tetragonal molybdenum technetium boride Mo₂TcB₂ in P4/mbm, tetragonal by r2SCAN, harmonic, at constant volume → harmonic heat capacity CV at 298 K (r2SCAN) 99.5 J/(mol K)
tetragonal intermetallic IrNi₆Cu in P4/mmm, tetragonal by PBEsol+DMFT → γ 42.024 mJ/(mol K²)
trigonal intermetallic Ta₂WMoCo₈ in P3m1, trigonal by PBEsol+DMFT → γ 76.09 mJ/(mol K²)
Ba2RuNbO6 in P4/mmm, P4/mmm order with 67% unlike pairs by PBEsol+DMFT → γ 12.59 mJ/(mol K²)
orthorhombic calcium zirconium sulfide (CaZrS3) in Pnma, orthorhombic by r²SCAN → lattice vibrational entropy at 50 K 9.5 J/(mol K), lattice vibrational entropy at 100 K 38.0 J/(mol K), lattice vibrational entropy at 200 K 97.0 J/(mol K), lattice vibrational entropy at 298 K 140.0 J/(mol K), lattice vibrational entropy at 600 K 223.0 J/(mol K), lattice vibrational entropy at 1000 K 285.5 J/(mol K)
orthorhombic intermetallic Sr₃Mg₃Zn₈ in Immm, orthorhombic by r²SCAN → energy above the convex hull 11 meV/atom, cohesive energy of the solid 1.79 eV atom⁻¹, N(EF) 0.43 per eV per atom, bare Sommerfeld coefficient 14.3 mJ/(mol K²), mass density 4.66 g cm⁻³
tetragonal intermetallic LaPdCuSn₂ in P4/nmm, tetragonal by r²SCAN → energy above the convex hull 19 meV/atom, cohesive energy of the solid 4.36 eV atom⁻¹, N(EF) 0.41 per eV per atom, bare Sommerfeld coefficient 4.85 mJ/(mol K²), mass density 8.22 g cm⁻³, ΔHf (incl. SOC) -0.668 eV atom⁻¹
hexagonal Au₂Sr₂AsP in P6̄m2, hexagonal by r²SCAN → energy above the convex hull 7 meV/atom, cohesive energy of the solid 3.83 eV atom⁻¹, N(EF) 0.03 per eV per atom, bare Sommerfeld coefficient 0.48 mJ/(mol K²), mass density 7.79 g cm⁻³, ΔHf (incl. SOC) -1.057 eV atom⁻¹
orthorhombic chromium(III) nitride (CrN) in Cmcm, orthorhombic by r²SCAN → lattice vibrational entropy at 50 K 0.4 J/(mol K), lattice vibrational entropy at 100 K 3.4 J/(mol K), lattice vibrational entropy at 200 K 15.0 J/(mol K), lattice vibrational entropy at 298 K 27.2 J/(mol K), lattice vibrational entropy at 600 K 55.8 J/(mol K), lattice vibrational entropy at 1000 K 79.8 J/(mol K) [experimental value: CrN (Fm-3m): standard entropy 38 J/(mol K) (298 K)]
orthorhombic intermetallic W₂CuRh in Pmm2, orthorhombic by PBEsol+DMFT → γ 6.892 mJ/(mol K²)
YRh4In3 in R-3m by ab initio molecular dynamics (r2SCAN, at a learned potential's melting point) → ΔH_fus (AIMD) 227.2 kJ/mol, ΔV_fus/V_solid 11.4 %, V_solid at the calculated melting point Tm (ab initio MD) 18.36 Å3/atom, ρ_liq at the calculated Tm (AIMD) 8.58 g cm⁻³, liquid-phase diffusion constant ⟨D⟩ averaged over all atoms at the computed melting point, from DFT-MD 1.3 10⁻⁵ cm²/s, electronic density of states at the Fermi energy, N(EF), in the molten state at the predicted melting temperature (ab initio MD) 0.70 per eV and atom
tetragonal ordered Zr₁.₅Ti₀.₅Cu in P4/mmm, tetragonal by r²SCAN → energy above the convex hull 68 meV/atom, cohesive energy of the solid 4.98 eV atom⁻¹, N(EF) 0.99 per eV per atom, bare Sommerfeld coefficient 6.99 mJ/(mol K²), mass density 6.79 g cm⁻³